* SrZn₂Ge₂ (I4/mmm): r2SCAN mean Bader basin volume V_Bader of Sr 19.1 Å3, mean Bader basin volume V_Bader of Zn 18.2 Å3, mean Bader basin volume V_Bader of Ge 23.5 Å3
* serrabrancaite (MnPO₄·H₂O): r²SCAN+U mean Bader basin volume V_Bader of Mn 8.0 Å3, mean Bader basin volume V_Bader of H 1.5 Å3, mean Bader basin volume V_Bader of P 2.8 Å3, mean Bader basin volume V_Bader of O 15.1 Å3
* Na₂AgPbF₆ (R3): r2SCAN mean Bader basin volume V_Bader of Na 8.3 Å3, mean Bader basin volume V_Bader of Ag 18.4 Å3, mean Bader basin volume V_Bader of Pb 19.5 Å3, mean Bader basin volume V_Bader of F 16.3 Å3
* LaAg3Ga3 (P21/m): r2SCAN mean Bader basin volume V_Bader of La 23.1 Å3, mean Bader basin volume V_Bader of Ag 20.4 Å3, mean Bader basin volume V_Bader of Ga 18.4 Å3
* Sc3FeGe3 (C2/m): r2SCAN mean Bader basin volume V_Bader of Sc 12.0 Å3, mean Bader basin volume V_Bader of Fe 15.4 Å3, mean Bader basin volume V_Bader of Ge 24.8 Å3
* Pd3Au3InAl2 (P-62m): r2SCAN mean Bader basin volume V_Bader of Pd 18.1 Å3, mean Bader basin volume V_Bader of Au 21.0 Å3, mean Bader basin volume V_Bader of In 14.5 Å3, mean Bader basin volume V_Bader of Al 7.7 Å3
* IrB (P4/nmm): r2SCAN mean Bader basin volume V_Bader of Ir 16.0 Å3, mean Bader basin volume V_Bader of B 5.4 Å3
* LaYMgZn (P4mm): r2SCAN mean Bader basin volume V_Bader of La 28.9 Å3, mean Bader basin volume V_Bader of Y 20.7 Å3, mean Bader basin volume V_Bader of Mg 28.7 Å3, mean Bader basin volume V_Bader of Zn 29.7 Å3
* Zr₂CuIn₃ (Cm): r2SCAN mean Bader basin volume V_Bader of Zr 17.5 Å3, mean Bader basin volume V_Bader of Cu 17.3 Å3, mean Bader basin volume V_Bader of In 23.5 Å3
* Y₅Ru (P4/mmm): r2SCAN mean Bader basin volume V_Bader of Y 27.7 Å3, mean Bader basin volume V_Bader of Ru 33.5 Å3
* YAu₈Al₂ (C2/m): r2SCAN mean Bader basin volume V_Bader of Y 14.7 Å3, mean Bader basin volume V_Bader of Au 21.5 Å3, mean Bader basin volume V_Bader of Al 6.9 Å3
* C8H8Br2N2OSTe (P-1): r²SCAN+rVV10 mean Bader basin volume V_Bader of C 9.6 Å3, mean Bader basin volume V_Bader of H 6.2 Å3, mean Bader basin volume V_Bader of O 17.6 Å3, mean Bader basin volume V_Bader of N 15.1 Å3, mean Bader basin volume V_Bader of Te 29.1 Å3, mean Bader basin volume V_Bader of S 16.8 Å3
* Y₂Ru₅GeB₂ (P4/mbm): r2SCAN mean Bader basin volume V_Bader of Y 12.7 Å3, mean Bader basin volume V_Bader of Ru 16.6 Å3, mean Bader basin volume V_Bader of Ge 14.7 Å3, mean Bader basin volume V_Bader of B 8.2 Å3
* Ca3ReO6 (P21/c): r2SCAN mean Bader basin volume V_Bader of Ca 11.6 Å3, mean Bader basin volume V_Bader of Re 9.3 Å3, mean Bader basin volume V_Bader of O 13.9 Å3
* Sc₅In₂Si (I4/mcm): r2SCAN mean Bader basin volume V_Bader of Sc 13.8 Å3, mean Bader basin volume V_Bader of In 38.6 Å3, mean Bader basin volume V_Bader of Si 27.8 Å3
* CaAgF₅ (P1̄): r2SCAN mean Bader basin volume V_Bader of Ag 14.4 Å3, mean Bader basin volume V_Bader of Ca 11.8 Å3, mean Bader basin volume V_Bader of F 14.7 Å3
* Sr3Zn3Al (C2/m): r2SCAN mean Bader basin volume V_Bader of Sr 23.2 Å3, mean Bader basin volume V_Bader of Zn 34.4 Å3, mean Bader basin volume V_Bader of Al 25.2 Å3
* CaLaMg₂Sn₂ (P3̄m1): r2SCAN mean Bader basin volume V_Bader of Ca 15.2 Å3, mean Bader basin volume V_Bader of La 27.1 Å3, mean Bader basin volume V_Bader of Mg 9.1 Å3, mean Bader basin volume V_Bader of Sn 50.8 Å3
* V12RuGe3 (Pmmm): r2SCAN mean Bader basin volume V_Bader of V 11.4 Å3, mean Bader basin volume V_Bader of Ru 20.2 Å3, mean Bader basin volume V_Bader of Ge 18.3 Å3
* SrRh(PO4)2 (C2/m): r2SCAN mean Bader basin volume V_Bader of Sr 17.6 Å3, mean Bader basin volume V_Bader of Rh 10.6 Å3, mean Bader basin volume V_Bader of P 2.9 Å3, mean Bader basin volume V_Bader of O 14.6 Å3
* Ga₂₃O₂₇N₅ (P1): r2SCAN mean Bader basin volume V_Bader of Ga 7.7 Å3, mean Bader basin volume V_Bader of O 12.1 Å3, mean Bader basin volume V_Bader of N 12.4 Å3
* La3Cd2Sb3O14 (R-3m): r2SCAN mean Bader basin volume V_Bader of La 18.0 Å3, mean Bader basin volume V_Bader of Cd 14.7 Å3, mean Bader basin volume V_Bader of Sb 9.1 Å3, mean Bader basin volume V_Bader of O 13.7 Å3
* Y₃Mg₂Ir₂PtZn (Amm2): r2SCAN mean Bader basin volume V_Bader of Y 15.5 Å3, mean Bader basin volume V_Bader of Mg 6.7 Å3, mean Bader basin volume V_Bader of Ir 34.6 Å3, mean Bader basin volume V_Bader of Pt 35.5 Å3, mean Bader basin volume V_Bader of Zn 16.5 Å3
* La₅Pd₂Bi (I4/mcm): r2SCAN mean Bader basin volume V_Bader of La 27.4 Å3, mean Bader basin volume V_Bader of Pd 31.4 Å3, mean Bader basin volume V_Bader of Bi 44.1 Å3